Simulation summary

Q: What does r2SCAN+U+rVV10 give for FrVCl3 (P63/mmc)?
A: The ⟨μ_spin(V)⟩ including induced moments is 3 Bohr magnetons.